First-principles data

Q: What does HSE06 + SOC give for the interface of InP with MgSSe (Se fraction 0.375), pseudomorphic on InP(110)?
A: The band offset VBM(InP) − VBM(MgS₀.₆₂₅Se₀.₃₇₅) is 1.45 eV, the calculated energy gap of InP is 1.38 eV and the calculated energy gap of MgS₀.₆₂₅Se₀.₃₇₅ is 3.58 eV.

Task: estimate the r²SCAN+rVV10 result for an Al₃CuP₂Se₂(001) slab (P4̄m2) (remark: may be polar).
Answer: surface energy per unit area 1.36 J/m²

Task: estimate the r2SCAN result for HgMg₂F₆ (P3̄1m).
Answer: calculated direct band gap with SOC 4.09 eV

Q: What does HSE06 + SOC give for mobile holes (h⁺) in Bi₂Ge₃Te₆ (R3m)?
A: The Seebeck coefficient α for a doping density of 1e+18/cm³ at 300 K is -9 uV/K and the Seebeck coefficient α for a doping density of 1e+20/cm³ at 300 K is 63 uV/K.

Q: What does r2SCAN give for In₈Ag (I4/mmm) (external pressure of 2 GPa)?
A: The a-axis length is 9.801 Å, the lattice constant c is 4.495 Å, the crystal density is 7.895 g cm⁻³, the mean NN distance is 3.165 Å, the smallest first-neighbour distance of indium is 3.139 Å and the longest In–X distance (X = first-shell neighbor) is 3.386 Å.

Q: What does r2SCAN give for PtSrP₂ (Cmcm)?
A: The mean Sr Bader volume is 18.3 Å³, the mean Pt Bader volume is 23.5 Å³ and the mean P Bader volume is 20.7 Å³.

Q: What does r2SCAN give for InVSc₂C (P4/mmm)?
A: The net magnetic moment μ is 0.37 μB/atom.

Q: What does PET-OMat-S (machine-learned potential) give for MoIr3Si5 (P3m1)?
A: The isotropic shear modulus μ (Hill approximation) is 54.17 GPa, the E_Hill is 148.6 GPa, the stiffness matrix element C11 is 273.5 GPa, the stiffness matrix element C12 is 153.9 GPa, the stiffness matrix element C13 is 154.4 GPa and the stiffness matrix element C33 is 267.1 GPa.

Task: estimate the r2SCAN result for Ga₃Y₈Se₄S (R3̄m).
Answer: absorptive part of the interband relative permittivity at 0.5 eV 45, absorptive part of the interband relative permittivity at 0.75 eV 32, absorptive part of the interband relative permittivity at 1 eV 20, absorptive part of the interband relative permittivity at 1.25 eV 16, absorptive part of the interband relative permittivity at 1.5 eV 12 and absorptive part of the interband relative permittivity at 2 eV 8.8

Q: What does r²SCAN+rVV10 give for a-Hf₀.₆₆Zr₀.₃₄O₂ (remark: a learned potential made the glass)?
A: The average Born effective charge of Hf is 5.00 e, the average Born effective charge of O is -2.52 e and the average Born effective charge of Zr is 5.14 e.

Q: What does r2SCAN give for MnYSrSe₄ (P2₁/m)?
A: The ⟨μ_spin(Mn)⟩ including induced moments is 4.68 μB.

Q: What does r²SCAN+rVV10 give for C₉H₁₆B₉CoP₂ (P1̄)?
A: The formation energy is -0.06 eV atom⁻¹.